DFT results

HSE06 run on tetragonal Ag4Pd2Ca (I4/mmm) finished: volume of the unit cell = 264.8 Å³, number of formula units Z = 2